DFT results

Formula  Space group  Case  Functional  Remark  HSE06 defect acceptor level above the VBM [eV]  Deepest defect level from the nearest band edge (HSE06) [eV]
FeSi-type ruthenium monosilicide  No. 198  Li_Ru  a hydrogen-like model (on r²SCAN's band mass)  a hydrogen-like estimate  0.01  0.01